compound & space group & functional & result \\
\hline
VLuS$_4$ & #141 & DFT-PBE & cell volume (Z = 4) 561.5 Å³ \\
vanadium diarsenide (VAs$_2$) & #181 & PET-OMat-S (machine-learned potential) & conventional cell volume 141.0 Å³; number of atoms in the cell 9 \\
As3N5 & Imm2 & DFT (LDA) & unit cell volume (Z = 2) 175.6 Å³; volume per atom 10.97 Å³ \\
Cd$_3$STe$_2$ & #44 & WC & unit-cell volume (12 atoms) 371.0 Å³ \\